r2SCAN meta-GGA predicts that tetragonal hafnium copper germanide (HfCuGe) (space group I4/mmm, #139) has a unit cell volume (12 atoms) of 190.8 Å³.
DFT (PBEsol) gives Os2Sb2TeS (space group P-1) a unit cell volume of 243.5 Å³ and a number of formula units Z of 2.
PBE+D3(BJ) predicts that orthorhombic PbVCSn (space group Pmm2, #25) has a unit cell volume of 85.33 Å³ and a number of formula units Z of 1.
rVV10 predicts that monoclinic PtSn₂S₃Se₃ (space group Cm, #8) has a unit cell volume (18 atoms) of 426.2 Å³.
DFT (PBE) gives Hf3Rh3Si2Ge (space group P-6) a unit cell volume of 144.5 Å³, a number of formula units Z of 1 and a volume per atom of 16.06 Å³.
DFT (PBEsol) gives rhombohedral magnesium aluminum oxide (Mg₃Al₂O₆) (space group R3m, #160) a unit cell volume (hexagonal axes) of 347.0 Å³ and a number of atoms in the cell of 33.
r2SCAN+rVV10 predicts that triclinic C₈H₂₄Cl₂AuN₄O₈ (space group P-1, #2) has a unit cell volume (47 atoms) of 417.0 Å³.
SevenNet-0 (machine-learned potential) predicts that trigonal intermetallic Co₂Sn₃ (space group P-3m1, #164) has a unit cell volume (Z = 1) of 91.52 Å³.
DFT (PBEsol) gives monoclinic potassium silver magnesium sulfide (KAgMgS₂) (space group P2/c, #13) a unit cell volume of 245.7 Å³ and a number of atoms in the cell of 10.
r2SCAN meta-GGA predicts that CuS (space group F-43m) has a unit cell volume of 137.7 Å³ and a number of atoms in the cell of 8.
r2SCANh predicts that PbSb2O6-type SrSb₂O₆ (space group P-31m, #162) has a unit cell volume (Z = 1) of 129.8 Å³ and a volume per atom of 14.42 Å³.
r2SCAN+D3(BJ) gives trigonal Hf₃S₃SeTe₂ (space group P31m, #157) a unit cell volume (9 atoms) of 232.7 Å³ and a volume per atom of 25.85 Å³.
MS2 predicts that tetragonal intermetallic NbW (space group I4₁/amd, #141) has a unit cell volume (8 atoms) of 132.4 Å³.
revPBE gives CeRu4Sb12 (space group Im-3) a unit cell volume (34 atoms) of 836.4 Å³ and a volume per atom of 24.60 Å³.
DFT (PBEsol) gives orthorhombic cadmium magnesium sulfide (Cd₃MgS₄) (space group Cmmm, #65) a unit cell volume of 307.9 Å³ and a number of formula units Z of 2.
r2SCAN meta-GGA predicts that kieserite-type FeSO₄·H₂O has a unit cell volume (Z = 4) of 364.7 Å³.
r2SCAN meta-GGA gives monoclinic Ni₂Pd₂Ca₃SrAs₈ (space group Cm, #8) a unit cell volume (32 atoms) of 645.6 Å³.
DFT-LDA gives Pt2Mo-type Ni₂V a unit cell volume of 63.99 Å³, a number of atoms in the cell of 6 and a volume per atom of 10.66 Å³.
PET-OMat-S (machine-learned potential) gives monoclinic Pb₃Ge₅Se₂Te₆ (space group Cm, #8) a unit cell volume (Z = 2) of 965.9 Å³ and a volume per atom of 30.18 Å³.
r2SCAN meta-GGA gives monoclinic Sn₃SiO₅ (space group Cc, #9) a unit cell volume of 609.8 Å³ and a number of formula units Z of 4.
PET-OMAD-S (machine-learned potential) gives cubic intermetallic LaZn (space group Pm-3m, #221) a unit cell volume of 49.72 Å³, a number of formula units Z of 1 and a volume per atom of 24.86 Å³.
r2SCAN meta-GGA predicts that GaIr2O6 (space group P42/mnm) has a unit cell volume of 187.0 Å³ and a number of atoms in the cell of 18.
r2SCAN meta-GGA gives orthorhombic Be₃SiO₅ (space group Cmc2₁, #36) a unit cell volume (36 atoms) of 323.6 Å³.
r2SCAN meta-GGA predicts that hexagonal intermetallic PtCuBe₅ (space group P-6m2, #187) has a unit cell volume of 66.85 Å³ and a number of atoms in the cell of 7.